[optPBE-vdW] rhombohedral ordered NiTe0.5Se1.5 (space group R-3m), nanosheet, 1L: cleavage energy = 0.4 J m⁻²
[r2SCAN+D4] triclinic BaBi2F12 (space group P-1), nanosheet, 1L: cleavage energy = 0.3 J m⁻²